{"formula": "Hf2SnSiO8", "sg": "Imm2", "xc": "MACE-MPA-0 (machine-learned potential)", "unit cell volume [Å³]": 275.8, "number of formula units Z": 2}
{"formula": "Bi2O3", "sg": "P63mc", "xc": "r2SCAN", "unit cell volume [Å³]": 305.0, "number of formula units Z": 4}
{"formula": "MoW2", "sg": "I4/mmm", "xc": "PBEsol", "unit cell volume (6 atoms) [Å³]": 93.36}
{"formula": "In2SnGeGa2Te6", "sg": "Amm2", "xc": "r2SCAN", "unit cell volume (24 atoms) [Å³]": 691.7}